Calculated properties

Task: estimate the PET-OMat-S (machine-learned potential) result for tetragonal MoRuRhAl [P4mm].
Answer: lowest zone-center optical phonon frequency (negative if imaginary) 131.8 cm^-1

Task: estimate the PET-OMAD-S (machine-learned potential) result for tetragonal TiSi2C3 [I-4m2].
Answer: lowest zone-center optical phonon frequency (negative if imaginary) 205.4 cm^-1, mean phonon thermal conductivity κph at a temperature of 300 K 113.7 W/mK, lattice thermal conductivity κ⊥ (normal to c) at room temperature 139.8 W/mK and mean κ_lat of the monoisotopic crystal at room temperature 126.7 W/mK

Task: estimate the MACE-MPA-0+D3(BJ) (machine-learned potential) result for orthorhombic GeZr3O8 [C222].
Answer: lowest zone-center optical phonon frequency (negative if imaginary) 81.44 cm^-1

Task: estimate the PET-OMAD-S (machine-learned potential) result for hexagonal LaLiGe [P6_3mc].
Answer: lowest zone-center optical phonon frequency (negative if imaginary) 73.38 cm^-1

Q: What does GGA-PBEsol give for AlB2-type YB2 [P6/mmm] (+1% [11-20] uniaxial strain)?
A: The lowest zone-center optical phonon frequency (negative if imaginary) is 354.4 cm^-1, the λep is 0.381 and the electronic mean free path at room temperature is 9.945 nm.

As measured, ZnS (cubic, F-43m) has a thermal conductivity of 27 W/(m K) (single crystal, undoped). As measured, unstrained ZnS (cubic, F-43m) has a thermal conductivity of 27 W/(m K) (300 K) and a thermal conductivity of 26.6 W/(m K) (single crystal, 298 K).
Task: estimate the GGA-PBEsol result for zinc-blende ZnS [F-43m] (-1% biaxial strain in the (001) plane).
Answer: lowest zone-center optical phonon frequency (negative if imaginary) 283.2 cm^-1, mean phonon thermal conductivity κph at a temperature of 300 K 44.19 W/mK, lattice thermal conductivity κ⊥ (normal to c) at room temperature 43.57 W/mK, κL along the c axis at room temperature 45.42 W/mK and mean κ_lat of the monoisotopic crystal at room temperature 51.62 W/mK

Task: estimate the PET-OMat-S+D3(BJ) (machine-learned potential) result for berndtite (SnS2) [P-3m1] (biaxially strained by +0.5% in the (0001) plane).
Answer: lowest zone-center optical phonon frequency (negative if imaginary) 198.2 cm^-1

Task: estimate the GGA-PBEsol result for WMo5Pt2 [P-4m2].
Answer: lowest zone-center optical phonon frequency (negative if imaginary) 92.65 cm^-1

Q: What does GFN1-xTB (tight binding) give for NiSi2 [Fm-3m] (+1.5% shear strain between [001] and [110])?
A: The lowest zone-center optical phonon frequency (negative if imaginary) is 174.4 cm^-1.

Task: estimate the r²SCAN result for trigonal PdAgSn2 [P-3m1].
Answer: lowest zone-center optical phonon frequency (negative if imaginary) 84.76 cm^-1

In experiments on unstrained BN (cubic, F-43m), the thermal conductivity is 6 W/(cm K) (polycrystal).
Task: estimate the GGA-PBEsol result for cubic BN [F-43m] (-1.2% [110] uniaxial strain).
Answer: lowest zone-center optical phonon frequency (negative if imaginary) 1049 cm^-1, mean phonon thermal conductivity κph at a temperature of 300 K 921.1 W/mK and mean κ_lat of the monoisotopic crystal at room temperature 1920 W/mK

Q: What does PET-MAD-S 1.6 (machine-learned potential) give for antifluorite Li2S [Fm-3m] (+3% biaxial strain in the (110) plane)?
A: The lowest zone-center optical phonon frequency (negative if imaginary) is 276.4 cm^-1.